Simulation summary

r2SCAN gives chalcopyrite MgSiN2 [I-42d] a Vzz at the Mg nucleus of 2.07 ×10²¹ V/m², a (Vxx − Vyy)/Vzz at the Mg site of 0.00, a size of the Mg NMR quadrupolar coupling CQ of 9.98 MHz, a highest nuclear quadrupole resonance frequency of magnesium of 2.99 MHz, a Vzz at the Si nucleus of -0.22 ×10²¹ V/m² and a (Vxx − Vyy)/Vzz at the Si site of 0.00.
r2SCAN+rVV10 gives tetragonal BaMgPRu [P4/nmm] an interband contribution to ε2 at 0.5 eV of 33, an interband contribution to ε2 at 0.75 eV of 24, an interband contribution to ε2 at 1 eV of 22, an interband contribution to ε2 at 1.25 eV of 17, an interband contribution to ε2 at 1.5 eV of 14 and an interband contribution to ε2 at 2 eV of 10.
r2SCAN + spin-orbit coupling predicts that rhombohedral HoSe₂Tl [R-3m] has an intrinsic Saa(900 K) of 209 uV/K and an intrinsic c-axis thermopower at 900 K of 547 uV/K.
r2SCAN predicts that the (100) surface of Zr2Co21B6 [Fm-3m] has an E_surf of 2.6 J/m².
r2SCAN gives rhombohedral Eu₆O₁₂Se [R-3] a calculated electronic band gap of 0.2 eV.
r2SCAN+rVV10 predicts that a Pm-3m ScPt₃ (111)/Fm-3m CaF₂ (111) stack, coincidence cell 3 has a shortest film–substrate distance of 2.04 angstrom and an interface dipole (ID) of 1.30 eV.
PBEsol gives a neutral C vacancy (site 1 of 2) in Ta5C2N3 [Cm] (30-atom cell) a DOS near EF (about ±0.4 eV) of 0.409 states/eV per atom.
HSE06 gives rhombohedral AgAlTe₂ [R-3m] a calculated electronic band gap of 0.0 eV. Experiment gives AgAlTe2 (chalcopyrite, I-42d) a band gap of 2.27 eV (300 K).
r2SCAN+U shifted to the HSE06 gap predicts that LiCo(PO4)F [P-1] has a zero-frequency electronic refractive index of 1.88, a high-frequency dielectric constant ε∞ of 3.52, a RI at 589 nm of 2.01, a double refraction at long wavelengths of 0.283, a birefringence at 589 nm of 0.438 and a νd of 6.2.
r2SCAN+rVV10 shifted to the HSE06 gap predicts that C36H36N2Si2 [P-1] has a refractive index at 589 nm for light polarized at 42° to b of 1.73, a real part of the refractive index at 589 nm with the electric field 26° off the a axis of 1.98 and a 589 nm refractive index for polarization 33° off the c-axis of 2.53.
HSE06 gives the (110) surface of borcarite (Ca₄Mg[B₄O₆(OH)₆](CO₃)₂) (O termination above H, from the bulk band edges) a surface electron affinity χ of 0.2 eV.
HSE06 gives monoclinic F₆FeInRb [C2] a maximum absolute local magnetic moment on Fe (atomic-sphere integration) of 3.51 μ_B.
mBEEF gives triclinic C₁₀H₈N₂O₂S [P-1] (remark: doubtful: it includes the strain energy of another functional's geometry) a formation energy per atom of -0.1 eV/atom.
r2SCAN gives TaNb3In2C2 [P3m1] a D(EF) of 0.41 per eV per atom.
r2SCAN+rVV10 predicts that triclinic C₁₆H₁₂O [P-1] has a C44 of 2.5 GPa, a C55 of 6.2 GPa, a C66 of 7.0 GPa, a C14 of 0.9 GPa, a C15 of 0.4 GPa and a C16 of -0.3 GPa.
r2SCAN+U predicts that cubic F₁₂K₄Mg₃Mn [Im-3m] has a distance to the convex hull of 3 meV/atom and a density of 3.24 g/cm³.
r2SCAN+U ΔSCF, scaled to measurement predicts that H-BLaO₃ has an estimated E_abs (Ce³⁺, lowest 4f→5d) of 3.69 eV.
r2SCAN predicts that Fe3CoPt4 [Pmma] has a n(Fe 3d) per atom summed over filled states of 6.5, a barycentre of the filled part of the Fe 3d band referenced to the Fermi energy of -3.39 eV, a n(Co 3d) per atom summed over filled states of 7.7, a barycentre of the filled part of the Co 3d band referenced to the Fermi energy of -2.54 eV, a n(Pt 5d) per atom summed over filled states of 9.0 and a barycentre of the filled part of the Pt 5d band referenced to the Fermi energy of -3.73 eV.
rev-vdW-DF2 predicts that ReOsC [P63mc] has a mean atomic volume of 12 Å^3/atom.
r2SCAN+rVV10 with HSE06 band edges gives I4₁/amd HfSiO₄ (101) deposited on I-42d MgSiAs₂ (110) a valence band offset ΔEv (positive if lower in MgSiAs₂) of -3.85 eV and a conduction band offset ΔEc (positive if lower in MgSiAs₂) of 1.68 eV.
r2SCAN+U predicts that monoclinic BaF₇Mo [P2₁/m] has a linear pressure coefficient of Eg of 1.1 meV/GPa, a calculated hydrostatic deformation potential of the gap (dE_g/dlnV) of -0.05 eV, a calculated hydrostatic deformation potential of the lowest direct gap (dE/d ln V) of 0.01 eV, a volume scaling exponent of the magnetic moment of 0.04 and a K of 45.5 GPa.
HSE06 gives hexagonal O₂RbSc [P6₃/mmc] a calculated electronic band gap of 5.1 eV.
PBEsol predicts that monoclinic ordered In₀.₇₅Ga₀.₂₅Te₀.₂₅S₀.₇₅ [Pm] ((001) plane strained biaxially by +1%) has a calculated electronic band gap of 0.8 eV.
r2SCAN predicts that monoclinic AcAs₂O₈Rh [C2/m] has an electron effective mass of 2.00 m0.
a calculation of effective masses (r2SCAN on HSE06's structure, without spin-orbit coupling) predicts that PbHf3O8 [Immm] has an energy of the lowest opposite-spin conduction state above the conduction band minimum of 0.00 eV, a CB to CB+1 separation ΔE at the CBM k-point of 2.78 eV, a minimum splitting between the top two valence bands near the VBM of 0.33 eV, a minimum eigenvalue of the hole effective-mass tensor of 1.94 m0, a hole effective mass in the heaviest direction of 2.25 m0 and a magnitude of the exchange splitting of the valence band edge of 0.00 eV.
r2SCAN gives the (001) monoclinic F₇PaRb₂ surface [C2/c] (F termination above F and Rb, from the bulk band edges) a surface IP of 8.5 eV.
r2SCAN+rVV10 gives tetragonal AlCuHg₂Se₄ [I-4] a linear pressure coefficient of Eg of 49.9 meV/GPa, a calculated hydrostatic deformation potential of the gap (dE_g/dlnV) of -3.13 eV, a calculated hydrostatic deformation potential of the lowest direct gap (dE/d ln V) of -3.13 eV and a K of 62.6 GPa.
r2SCAN predicts that tetragonal ordered SrMg₀.₅Zn₁.₅Pd₂ [P-4m2] has an intensity reflection coefficient at 450 nm of 50 %, an intensity reflection coefficient at 550 nm of 66 %, an intensity reflection coefficient at 633 nm of 71 % and an intensity reflection coefficient at 650 nm of 70 %.
r2SCAN predicts that RbIO2F2 [Pca21] (remark: signs depend on the cell's orientation) has a piezoelectric polarisation per unit strain, e15 of 0.11 C m⁻², a piezoelectric polarisation per unit strain, e24 of 0.06 C m⁻², a piezoelectric polarisation per unit strain, e31 of 0.04 C m⁻², a piezoelectric polarisation per unit strain, e32 of 0.09 C m⁻² and a piezoelectric polarisation per unit strain, e33 of 0.50 C m⁻².
r2SCAN predicts that triclinic Er₂O₁₄STe₄ [P-1] (remark: 4f levels left out) has a calculated electronic band gap of 4.0 eV.
r2SCAN gives the (10-10) hexagonal N₂TaTi surface [P6₃/mmc] an E_surf of 2.1 J/m².
r2SCAN gives rhombohedral Ag₆Au₇ [R-3m] a formation energy per atom of 0.0 eV/atom.